VSc2C3 (space group No. 55) | r²SCAN | energy above the convex hull 3 meV/atom | cohesive energy of the solid 6.56 eV/atom | density of states at the Fermi level 0.40 per eV per atom | unrenormalised electronic heat capacity coefficient 5.70 mJ/(mol K²) | density ρ 4.29 g/cm3
TaLaN2 (space group No. 62) | r²SCAN | energy above the convex hull 54 meV/atom | cohesive energy of the solid 6.83 eV/atom | density of states at the Fermi level 0.28 per eV per atom | unrenormalised electronic heat capacity coefficient 2.64 mJ/(mol K²) | density ρ 10.32 g/cm3 | SOC-corrected formation energy -1.458 eV/atom
SrCoN (space group Pnma) | r²SCAN | energy above the convex hull 31 meV/atom | cohesive energy of the solid 4.33 eV/atom | density of states at the Fermi level 0.24 per eV per atom | unrenormalised electronic heat capacity coefficient 1.68 mJ/(mol K²) | density ρ 4.87 g/cm3
TmTl (space group Pm-3m) | r²SCAN (remark: 4f levels left out) | energy above the convex hull 23 meV/atom | density of states at the Fermi level 0.72 per eV per atom | unrenormalised electronic heat capacity coefficient 3.42 mJ/(mol K²) | density ρ 11.97 g/cm3 | SOC-corrected formation energy -0.438 eV/atom
AlBiS (space group No. 12) | r2SCAN+rVV10 | energy above the convex hull 70 meV/atom | cohesive energy of the solid 3.75 eV/atom | density of states at the Fermi level 0.07 per eV per atom | unrenormalised electronic heat capacity coefficient 0.54 mJ/(mol K²) | density ρ 5.28 g/cm3 | SOC-corrected formation energy -0.605 eV/atom
CaCo12B6 (space group R-3m) | r²SCAN | energy above the convex hull 33 meV/atom | cohesive energy of the solid 5.24 eV/atom | density of states at the Fermi level 0.55 per eV per atom | unrenormalised electronic heat capacity coefficient 24.5 mJ/(mol K²) | density ρ 7.22 g/cm3
Sn5In2 (space group No. 71) | r²SCAN | energy above the convex hull 153 meV/atom | cohesive energy of the solid 2.86 eV/atom | density of states at the Fermi level 0.48 per eV per atom | unrenormalised electronic heat capacity coefficient 7.91 mJ/(mol K²) | density ρ 7.07 g/cm3 | SOC-corrected formation energy 0.156 eV/atom
Ga3NiSc3 (space group No. 12) | r²SCAN | energy above the convex hull 13 meV/atom | cohesive energy of the solid 4.28 eV/atom | density of states at the Fermi level 0.49 per eV per atom | unrenormalised electronic heat capacity coefficient 8.05 mJ/(mol K²) | density ρ 5.27 g/cm3